compound  space group  method  result
triclinic Bi12In3MnO28  P1  r²SCAN  unit cell volume 634.0 Å³; number of formula units Z 1; volume per atom 14.41 Å³
trigonal CaMoO6Zr  P312  GGA-PBE  unit cell volume 124.7 Å³; number of formula units Z 1; volume per atom 13.86 Å³
BaP2  C2221  r2SCAN+rVV10  unit cell volume 355.1 Å³; number of formula units Z 4; volume per atom 29.59 Å³
monoclinic GeSiTi2  P21/m  r²SCAN  unit cell volume 122.7 Å³; number of formula units Z 2